Computed values

We ran r2SCAN on Zr2VAlN (space group P4/mmm) and found that its Zr 4d partial density of states at the Fermi level per eV per Zr atom is 1.03, its V 3d partial density of states at the Fermi level per eV per V atom is 1.07, its Al 3p partial density of states at the Fermi level per eV per Al atom is 0.25 and its N 2p partial density of states at the Fermi level per eV per N atom is 0.083.